[hybrid DFT (HSE06)] YLiGe₂O₆ in C2/c: calculated Eg^dir = 5.71 eV, calculated fundamental gap including spin–orbit effects = 5.59 eV
[hybrid DFT (HSE06)] ThBeN₂ in P2₁/c: calculated Eg^dir = 3.45 eV, calculated fundamental gap including spin–orbit effects = 3.22 eV
[hybrid DFT (HSE06)] CdAg₂SiTe₄ in I-42m: calculated bandgap = 1.10 eV
[r2SCAN with HSE06 band edges] SnGa₄S₇ in Pc, vacancy on the tin sublattice, optimal growth conditions for forming the defect (remark: further charges may be stable): defect formation energy at mid-gap = 0.70 eV
[r2SCAN+rVV10] amorphous Se₃₅Te₃₅Ge₁₅P₁₅ (remark: a learned potential made the glass): harmonic specific heat at 500 K = 0.278 kJ/(kg K), harmonic specific heat at 600 K = 0.280 kJ/(kg K)
[DFT (r2SCAN)] Hf3B3N in R-3m: G-modulus = 197 GPa, modulus of elasticity in tension = 465 GPa
[r2SCAN+rVV10 with HSE06 band edges] trigonal Ti₃O(0001) on cubic K₂S(111) (remark: this method failed a lab check: a barrier's change between two metals on one substrate): n-type SBH = -0.18 eV, p-type SBH = 3.53 eV
[DFT (r2SCAN)] Ru₃CoHf₄ in Pmmm: log-log slope of magnetic moment versus volume = 1.85, incompressibility K = 193 GPa
[r2SCAN+U] Ga₃FeLa₄O₁₂ in P-1, absolute temperature 600 K: phonon frequency below which 50% of the heat is carried for a grain size of 100 nm = 69 cm-1, phonon frequency below which 90% of the heat is carried for a grain size of 100 nm = 369 cm-1
[DFT (r2SCAN)] Zr2MnIn in Pmma: E_coh = 4.45 eV per atom, crystallographic density Dx = 7.07 g/cm^3
[r2SCAN+rVV10] amorphous SiO₂-BaO-Al₂O₃-P₂O₅ (molar ratio 73.9:17.4:5.4:3.3) (remark: a learned potential made the glass): Cahill-Pohl lower limit to the thermal conductivity at 300 K = 0.89 W m⁻¹ K⁻¹, Cahill–Pohl κ_min(T → ∞) = 0.99 W m⁻¹ K⁻¹, longitudinal wave velocity = 5.00 km s⁻¹, vT = 2.87 km s⁻¹
[DFT (r2SCAN)] Zn₂Ir₃La₃ in Cmcm: avg. Bader charge (La) = 1.39 e, avg. Bader charge (Ir) = -1.49 e, avg. Bader charge (Zn) = 0.14 e
[DFT (r2SCAN)] RuNbGe in P-62m: number of 4d electrons per niobium atom in filled states = 4.2, mean energy of the filled niobium 4d states measured from the Fermi level = -2.78 eV, number of 4d electrons per ruthenium atom in filled states = 7.4, mean energy of the filled ruthenium 4d states measured from the Fermi level = -2.83 eV, number of 4s electrons per germanium atom in filled states = 1.2, mean energy of the filled germanium 4s states measured from the Fermi level = -10.01 eV
[PET-OMat-S (machine-learned potential)] Al₂Cs₂P₂S in C2/m, -2% (001) biaxial strain: lowest optical-branch frequency at the BZ center (negative for an imaginary mode) = 41.33 cm-1
[DFT (r2SCAN)] Zn₂MgGd in Fm-3m: Fermi-level density of states = 0.33 per eV per atom
[HSE06, on the structure from r2SCAN+U, of the electrons alone, at long wavelengths] VO in Pmmn: linear birefringence = 0.113, RI = 2.349